SevenNet-l3i5 (machine-learned potential) predicts that cubic NiCu3Te4 [P-43m, no. 215] has a formation energy of -0.06 eV per atom.

PET-OMat-S (machine-learned potential) gives trigonal Zn2KCsSb2 [P-3m1, no. 164] a formation energy of -0.38 eV per atom.

PBEsol predicts that hexagonal GaNiTi4N2 [P-6m2, no. 187] has a formation energy of -1.21 eV per atom.

PBEsol gives rhombohedral manganese bismuth telluride [R-3m, no. 166] a formation energy of -0.13 eV per atom.

r2SCAN predicts that AlB2-type ytterbium disilicide has a formation energy of -0.53 eV per atom.

PBEsol predicts that trigonal Zn2Au2MgSr [P-3m1, no. 164] has a formation energy of -0.52 eV per atom.

r2SCAN predicts that monoclinic BiYO3 [C2/c, no. 15] has a formation energy of -2.55 eV per atom.

r2SCAN gives orthorhombic Ge2N3H [Cmc2_1, no. 36] a formation energy of -0.21 eV per atom.

r2SCAN+U predicts that trigonal Mn2CuO6 [P-31m, no. 162] has a formation energy of -1.25 eV per atom.

LDA gives Cd2Zn2SeTe3 [R3m] a formation energy of -0.31 eV per atom.

SevenNet-0 (machine-learned potential) predicts that tetragonal Hf2BaSrO6 [P4/mmm, no. 123] has a formation energy of -3.41 eV per atom.

MACE-MPA-0+D3(BJ) (machine-learned potential) gives Hg2Zn4S3Se3 [P3m1] a formation energy of -0.56 eV per atom.

PBEsol gives orthorhombic Bi2CsF7 [Cmmm, no. 65] a formation energy of -2.53 eV per atom.

r2SCAN+rVV10 gives C20H13NO2 [P21] a formation energy of -0.06 eV per atom.

r2SCAN gives monoclinic Li6NClF2 [C2/m, no. 12] a formation energy of -1.79 eV per atom.

r2SCAN predicts that Cd3PuO6 [R-3] has a formation energy of -1.81 eV per atom.